DFT results

Compound	Symmetry	Method	Result
Ge$_{4}$Se$_{3}$S	R3m	DFT (r2SCAN)	cell volume (hexagonal axes) 558.0 Å³; number of formula units Z 3
SrHg$_{2}$Cd$_{9}$	I4$_{1}$/amd	DFT (r2SCAN)	unit cell volume (Z = 4) 1116 Å³
CoAl3	R-3m	PET-OMat-S (machine-learned potential)	cell volume (hexagonal axes, Z = 3) 172.5 Å³
LuCuP$_{2}$Se$_{6}$	P2$_{1}$	r2SCAN+rVV10	conventional cell volume 504.0 Å³; number of atoms in the cell 20; volume per atom 25.20 Å³
Li2MgY3S6	C2/m	DFT (PBEsol)	cell volume V 460.9 Å³; number of atoms in the cell 24; volume per atom 19.20 Å³
In7Si	Im-3m	DFT (r2SCAN)	unit cell volume 403.2 Å³; number of formula units Z 2
Ga$_{5}$P$_{2}$As$_{2}$Sb	R3m	DFT (PBE)	conventional cell volume (hexagonal axes) 712.5 Å³; number of formula units Z 3; volume per atom 23.75 Å³
InAl2As3	Cc	DFT (PBEsol)	unit-cell volume 587.3 Å³; number of atoms in the cell 24; volume per atom 24.47 Å³